Calculated properties

| formula | space group | case | theory | result |
|---|---|---|---|---|
| monazite-type LaAsO4 | P21/c | - | G0W0 with spin-orbit coupling | calculated band-gap energy 7.32 eV |
| Cs2NaMn(CN)6 | P21/c | - | DFT (r2SCAN) | C11 23.9 GPa; C12 18.5 GPa; C13 13.7 GPa; C22 28.1 GPa; C23 13.1 GPa; C33 38.7 GPa |
| ZrNb2W | P4/mmm | - | DFT (r2SCAN) | shear modulus G 21.8 GPa; tensile modulus 62.6 GPa; Poisson coefficient 0.43; crystallographic density Dx 10.3 g/cc; bulk modulus under hydrostatic loading 157 GPa; universal elastic anisotropy (AU) 11 |
| CaMoO4(001) (I41/a) on Si(110) (Fd-3m), lattice match 3 | - | - | r²SCAN+rVV10 with HSE06 band edges | valence band offset (CaMoO4 relative to Si) -3.76 eV; conduction band offset (CaMoO4 relative to Si) -0.0606 eV |
| Sc3Au2Al intermetallic | P4/mmm | - | DFT (r2SCAN) | nearest-neighbour bond length d(Sc–Au) 2.86 Å; nearest-neighbour bond length d(Sc–Al) 2.94 Å |
| BaTaAsO6 | P312 | - | DFT (r2SCAN) | Fröhlich α (electrons) 3.01; polaron binding energy for electrons 169 meV; electron effective mass including polaronic renormalisation 1.3 m_0; Fröhlich α (holes) 4.51; Eb (hole polaron) 274 meV; hole polaron effective mass 6.4 m_0 |
| La2OTe2 | Ibam | - | r²SCAN+rVV10 | lanthanum phonon band centre 110 cm⁻¹; oxygen phonon band centre 318 cm⁻¹; tellurium phonon band centre 95 cm⁻¹ |
| scheelite lanthanum niobate | - | F replacing O | r²SCAN with HSE06 band edges | E(+/0) - E_VBM 4.28 eV; donor ionization energy (+/0) 1.49 eV |
| Cu6Hg3As4S12 | R3 | Hg vacancy, in the growth that favours it most | r²SCAN with HSE06 band edges | defect formation energy at mid-gap 0.11 eV |
| Ti2Cu3 intermetallic | P4/nmm | - | DFT (r2SCAN) | bulk resistivity times mean free path along the axis where the product is largest 73.4 ×10⁻¹⁶ Ω m² |
| magnesium iridium zinc oxide (MgIrZn2O6) | R3 | neutral Li in an interstitial position, 40-atom cell | HISS+SOC | density of states N(E) averaged over approximately EF ± 0.4 eV 0.212 states/eV per atom |
| zinc uranate | P2/c | (110) face | DFT (r2SCAN) | surface energy 0.61 J/m² |